First-principles data

monoclinic ZrNiSi3 (space group P2/m) by MACE-MPA-0 (machine-learned potential) → volume of the conventional unit cell 153.0 Å³, number of atoms in the cell 10